PBEsol run on Cd2Zn4SSe5 in Cm finished: cell volume = 565.6 Å³, number of formula units Z = 2
PET-MAD-S 1.6 (machine-learned potential) run on BaTiRhP2 in I-4m2 finished: cell volume V = 210.3 Å³, number of formula units Z = 2
PBEsol run on BaIn4As2 in C2/m finished: volume of the conventional unit cell (Z = 2) = 383.7 Å³, volume per atom = 27.41 Å³
r2SCAN run on zirconium titanate in P2/c finished: volume of the unit cell (12 atoms) = 154.4 Å³